Within r²SCAN, the (0001) facet of ScHfAu<sub>2</sub>Ga<sub>2</sub> (P-6m2, #187) (outermost layer a half layer of Sc, subsurface Au) is found to have a scalar surface stress ½ Tr f (positive if tensile) of -0.6 N/m.
Within r²SCAN+rVV10, Rb<sub>4</sub>OI<sub>2</sub> (I4/mmm, #139) is found to have an average electron effective mass of 0.36 m₀.
Within HSE06, Sr<sub>3</sub>La<sub>2</sub>O<sub>6</sub> (C2/m, #12) is found to have a magnetic moment per atom of 0.00 μB/atom.
CsMnInCl<sub>6</sub> (P312, #149) was studied in r²SCAN+U+rVV10, where its calculated min. direct gap equals 3.53 eV.